{"formula": "monoclinic C9H14O5", "sg": "P21", "xc": "r2SCAN+rVV10 shifted to the HSE06 gap", "direct absorption onset at α = 1 μm⁻¹ [eV]": 6.17, "theoretical onset energy in excess of the band gap Eg [eV]": 0.01, "direct absorption onset at α = 10 μm⁻¹ [eV]": 7.45, "direct optical absorption coefficient α at λ = 589 nm [per μm]": 0.00, "ideal PCE at 0.5 μm absorber thickness (direct transitions only) [%]": 0.0}
{"formula": "monoclinic Na2Mn2CrO6", "sg": "C2", "xc": "r2SCAN+U shifted to the HSE06 gap", "direct absorption onset at α = 1 μm⁻¹ [eV]": 3.10, "theoretical onset energy in excess of the band gap Eg [eV]": 0.53, "direct absorption onset at α = 10 μm⁻¹ [eV]": 3.47, "direct optical absorption coefficient α at λ = 589 nm [per μm]": 0.00, "ideal PCE at 0.5 μm absorber thickness (direct transitions only) [%]": 2.2}
{"formula": "rhombohedral MgMnO2", "sg": "R-3m", "xc": "r2SCAN+U shifted to the HSE06 gap", "direct absorption onset at α = 1 μm⁻¹ [eV]": 4.50, "theoretical onset energy in excess of the band gap Eg [eV]": 0.90, "direct absorption onset at α = 10 μm⁻¹ [eV]": 5.21, "direct optical absorption coefficient α at λ = 589 nm [per μm]": 0.00, "ideal PCE at 0.5 μm absorber thickness (direct transitions only) [%]": 0.0}
{"formula": "tetragonal CaHgCdF6", "sg": "P42nm", "xc": "r2SCAN shifted to the HSE06 gap", "direct absorption onset at α = 1 μm⁻¹ [eV]": 5.22, "theoretical onset energy in excess of the band gap Eg [eV]": 0.75, "direct absorption onset at α = 10 μm⁻¹ [eV]": 6.06, "direct optical absorption coefficient α at λ = 589 nm [per μm]": 0.00, "ideal PCE at 0.5 μm absorber thickness (direct transitions only) [%]": 0.0}
{"formula": "tetragonal Ba3TiO5", "sg": "I4/mcm", "xc": "r2SCAN shifted to the HSE06 gap", "direct absorption onset at α = 1 μm⁻¹ [eV]": 4.88, "theoretical onset energy in excess of the band gap Eg [eV]": 0.71, "direct absorption onset at α = 10 μm⁻¹ [eV]": 5.48, "direct optical absorption coefficient α at λ = 589 nm [per μm]": 0.00, "ideal PCE at 0.5 μm absorber thickness (direct transitions only) [%]": 0.0}
{"formula": "trigonal KBaMoF6", "sg": "P-31c", "xc": "r2SCAN+U shifted to the HSE06 gap", "direct absorption onset at α = 1 μm⁻¹ [eV]": 6.09, "theoretical onset energy in excess of the band gap Eg [eV]": 1.96, "direct absorption onset at α = 10 μm⁻¹ [eV]": 8.08, "direct optical absorption coefficient α at λ = 589 nm [per μm]": 0.00, "ideal PCE at 0.5 μm absorber thickness (direct transitions only) [%]": 0.0}
{"formula": "rhombohedral MgZn2WO6", "sg": "R3", "xc": "r2SCAN shifted to the HSE06 gap", "direct absorption onset at α = 1 μm⁻¹ [eV]": 4.51, "theoretical onset energy in excess of the band gap Eg [eV]": 0.33, "direct absorption onset at α = 10 μm⁻¹ [eV]": 4.60, "direct optical absorption coefficient α at λ = 589 nm [per μm]": 0.00, "ideal PCE at 0.5 μm absorber thickness (direct transitions only) [%]": 0.0}
{"formula": "monoclinic Cs4H2IBr", "sg": "P2/m", "xc": "r2SCAN+rVV10 shifted to the HSE06 gap", "direct absorption onset at α = 1 μm⁻¹ [eV]": 4.16, "theoretical onset energy in excess of the band gap Eg [eV]": 0.22, "direct absorption onset at α = 10 μm⁻¹ [eV]": 4.52, "direct optical absorption coefficient α at λ = 589 nm [per μm]": 0.00, "ideal PCE at 0.5 μm absorber thickness (direct transitions only) [%]": 0.0}
{"formula": "C13H16AgBrN2", "sg": "P-1", "xc": "r2SCAN+rVV10 shifted to the HSE06 gap", "direct absorption onset at α = 1 μm⁻¹ [eV]": 4.50, "theoretical onset energy in excess of the band gap Eg [eV]": 0.05, "direct absorption onset at α = 10 μm⁻¹ [eV]": 5.00, "direct optical absorption coefficient α at λ = 589 nm [per μm]": 0.00, "ideal PCE at 0.5 μm absorber thickness (direct transitions only) [%]": 0.0}
{"formula": "AsIO5", "sg": "Cc", "xc": "r2SCAN shifted to the HSE06 gap", "direct absorption onset at α = 1 μm⁻¹ [eV]": 3.96, "theoretical onset energy in excess of the band gap Eg [eV]": 0.06, "direct absorption onset at α = 10 μm⁻¹ [eV]": 4.23, "direct optical absorption coefficient α at λ = 589 nm [per μm]": 0.00, "ideal PCE at 0.5 μm absorber thickness (direct transitions only) [%]": 0.0}
{"formula": "LiInUCl6", "sg": "P-31c", "xc": "r2SCAN+U shifted to the HSE06 gap", "direct absorption onset at α = 1 μm⁻¹ [eV]": 2.89, "theoretical onset energy in excess of the band gap Eg [eV]": 0.18, "direct absorption onset at α = 10 μm⁻¹ [eV]": 5.28, "direct optical absorption coefficient α at λ = 589 nm [per μm]": 0.00, "ideal PCE at 0.5 μm absorber thickness (direct transitions only) [%]": 5.0}
{"formula": "orthorhombic CsScF4", "sg": "Pmmn", "xc": "r2SCAN shifted to the HSE06 gap", "direct absorption onset at α = 1 μm⁻¹ [eV]": 9.14, "theoretical onset energy in excess of the band gap Eg [eV]": 0.55, "direct absorption onset at α = 10 μm⁻¹ [eV]": 9.31, "direct optical absorption coefficient α at λ = 589 nm [per μm]": 0.00, "ideal PCE at 0.5 μm absorber thickness (direct transitions only) [%]": 0.0}
{"formula": "monoclinic (NH4)3Zr2(SO4)F9·2H2O", "sg": "C2/m", "xc": "r2SCAN+rVV10 shifted to the HSE06 gap", "direct absorption onset at α = 1 μm⁻¹ [eV]": 7.62, "theoretical onset energy in excess of the band gap Eg [eV]": 1.30, "direct absorption onset at α = 10 μm⁻¹ [eV]": 8.89, "direct optical absorption coefficient α at λ = 589 nm [per μm]": 0.00, "ideal PCE at 0.5 μm absorber thickness (direct transitions only) [%]": 0.0}
{"formula": "trigonal AgBiZnF6", "sg": "P-31c", "xc": "r2SCAN shifted to the HSE06 gap + spin-orbit coupling", "direct absorption onset at α = 1 μm⁻¹ [eV]": 4.36, "theoretical onset energy in excess of the band gap Eg [eV]": 0.23, "direct absorption onset at α = 10 μm⁻¹ [eV]": 4.56, "direct optical absorption coefficient α at λ = 589 nm [per μm]": 0.00, "ideal PCE at 0.5 μm absorber thickness (direct transitions only) [%]": 0.0}
{"formula": "tetragonal CsRb2PdF5", "sg": "P4/mbm", "xc": "r2SCAN shifted to the HSE06 gap", "direct absorption onset at α = 1 μm⁻¹ [eV]": 4.77, "theoretical onset energy in excess of the band gap Eg [eV]": 0.07, "direct absorption onset at α = 10 μm⁻¹ [eV]": 7.36, "direct optical absorption coefficient α at λ = 589 nm [per μm]": 0.00, "ideal PCE at 0.5 μm absorber thickness (direct transitions only) [%]": 0.0}
{"formula": "KNa2AuS2", "sg": "Pnnm", "xc": "r2SCAN+rVV10 shifted to the HSE06 gap", "direct absorption onset at α = 1 μm⁻¹ [eV]": 3.92, "theoretical onset energy in excess of the band gap Eg [eV]": 0.27, "direct absorption onset at α = 10 μm⁻¹ [eV]": 4.11, "direct optical absorption coefficient α at λ = 589 nm [per μm]": 0.00, "ideal PCE at 0.5 μm absorber thickness (direct transitions only) [%]": 0.1}
{"formula": "rhombohedral beryllium telluride", "sg": "R-3m", "xc": "r2SCAN+rVV10 shifted to the HSE06 gap", "direct absorption onset at α = 1 μm⁻¹ [eV]": 3.99, "theoretical onset energy in excess of the band gap Eg [eV]": 1.35, "direct absorption onset at α = 10 μm⁻¹ [eV]": 4.36, "direct optical absorption coefficient α at λ = 589 nm [per μm]": 0.00, "ideal PCE at 0.5 μm absorber thickness (direct transitions only) [%]": 0.3}
{"formula": "tetragonal YBiO2F2", "sg": "P-4m2", "xc": "r2SCAN shifted to the HSE06 gap", "direct absorption onset at α = 1 μm⁻¹ [eV]": 4.42, "theoretical onset energy in excess of the band gap Eg [eV]": 1.19, "direct absorption onset at α = 10 μm⁻¹ [eV]": 5.07, "direct optical absorption coefficient α at λ = 589 nm [per μm]": 0.00, "ideal PCE at 0.5 μm absorber thickness (direct transitions only) [%]": 0.0}
{"formula": "monoclinic EuSbO4", "sg": "P21/c", "xc": "r2SCAN shifted to the HSE06 gap", "direct absorption onset at α = 1 μm⁻¹ [eV]": 3.59, "theoretical onset energy in excess of the band gap Eg [eV]": 0.05, "direct absorption onset at α = 10 μm⁻¹ [eV]": 3.72, "direct optical absorption coefficient α at λ = 589 nm [per μm]": 0.00, "ideal PCE at 0.5 μm absorber thickness (direct transitions only) [%]": 0.9}
{"formula": "rhombohedral NaSr3OsO6", "sg": "R-3c", "xc": "r2SCAN shifted to the HSE06 gap", "direct absorption onset at α = 1 μm⁻¹ [eV]": 2.80, "theoretical onset energy in excess of the band gap Eg [eV]": 0.02, "direct absorption onset at α = 10 μm⁻¹ [eV]": 2.90, "direct optical absorption coefficient α at λ = 589 nm [per μm]": 0.00, "ideal PCE at 0.5 μm absorber thickness (direct transitions only) [%]": 5.0}
{"formula": "orthorhombic RbTl2PbBr5", "sg": "Immm", "xc": "r2SCAN+rVV10 shifted to the HSE06 gap", "direct absorption onset at α = 1 μm⁻¹ [eV]": 3.10, "theoretical onset energy in excess of the band gap Eg [eV]": 0.02, "direct absorption onset at α = 10 μm⁻¹ [eV]": 3.41, "direct optical absorption coefficient α at λ = 589 nm [per μm]": 0.00, "ideal PCE at 0.5 μm absorber thickness (direct transitions only) [%]": 3.4}
{"formula": "rhombohedral Na2TlAsCl6", "sg": "R3", "xc": "r2SCAN+rVV10 shifted to the HSE06 gap", "direct absorption onset at α = 1 μm⁻¹ [eV]": 3.80, "theoretical onset energy in excess of the band gap Eg [eV]": 0.05, "direct absorption onset at α = 10 μm⁻¹ [eV]": 4.06, "direct optical absorption coefficient α at λ = 589 nm [per μm]": 0.00, "ideal PCE at 0.5 μm absorber thickness (direct transitions only) [%]": 0.2}
{"formula": "monoclinic tellurium tetrafluoride", "sg": "C2/c", "xc": "r2SCAN+rVV10 shifted to the HSE06 gap", "direct absorption onset at α = 1 μm⁻¹ [eV]": 6.42, "theoretical onset energy in excess of the band gap Eg [eV]": 0.89, "direct absorption onset at α = 10 μm⁻¹ [eV]": 6.54, "direct optical absorption coefficient α at λ = 589 nm [per μm]": 0.00, "ideal PCE at 0.5 μm absorber thickness (direct transitions only) [%]": 0.0}
{"formula": "Tl3(B12H12)Cl", "sg": "R-3m", "xc": "r2SCAN shifted to the HSE06 gap", "direct absorption onset at α = 1 μm⁻¹ [eV]": 5.04, "theoretical onset energy in excess of the band gap Eg [eV]": 0.07, "direct absorption onset at α = 10 μm⁻¹ [eV]": 5.10, "direct optical absorption coefficient α at λ = 589 nm [per μm]": 0.00, "ideal PCE at 0.5 μm absorber thickness (direct transitions only) [%]": 0.0}